Co₄RhNiAl₆ (No. 44) by DFT-PBEsol (remark: another spin order may be lower) -> net magnetic moment 0.70 μB/formula unit
MoVPt₂Se₈ (No. 3) by r2SCAN+rVV10 (remark: doubtful; another spin order may be lower) -> net magnetic moment 0.98 μB/formula unit
Ni₂Tl₃O₄ (No. 70) by PBE+U -> net magnetic moment 0.23 μB/formula unit
AgNbO₃ (No. 99) by vdW-DF-cx -> net magnetic moment 0.00 μB/formula unit
KLiBa₂Ir₂O₉ (No. 194) by DFT-r2SCAN (remark: the magnetic order is undecided) -> net magnetic moment 0.00 μB/formula unit
SrCa(SO₄)₂ (No. 2) by DFT-HSE06 -> net magnetic moment 0.00 μB/formula unit
SrAg₆Al₄Ge₂O₁₂ (No. 8) by DFT-r2SCAN -> net magnetic moment 0.00 μB/formula unit
Mg₃HfCu₈ (No. 156) by DFT-r2SCAN -> net magnetic moment 0.00 μB/formula unit